Simulation summary

When rocksalt ScN is calculated with DFT (LDA), the density of states N(E) averaged over approximately E$_{F}$ ± 0.2 eV is 0.036 states/eV per atom.
When MgCu2-type ZrW$_{2}$ is calculated with DFT-r2SCAN, the density of states N(E) averaged over approximately E$_{F}$ ± 0.2 eV is 0.399 states/eV per atom.